First-principles data

r²SCAN+rVV10 run on rhombohedral La8P3Se4F in R-3m finished: resistivity–mean free path product along the worst axis = 29.6 ×10⁻¹⁶ Ω m²
r²SCAN run on Sc2Mn2GeSiC in Cm finished: resistivity–mean free path product along the worst axis = 57.2 ×10⁻¹⁶ Ω m², degree of transport spin polarisation = -3 %
r²SCAN run on tetragonal LaMg2AuGa in I4mm finished: resistivity–mean free path product along the worst axis = 15.8 ×10⁻¹⁶ Ω m²
r²SCAN run on Mg10Zn3In3 in P-62m finished: resistivity–mean free path product along the worst axis = 17.5 ×10⁻¹⁶ Ω m²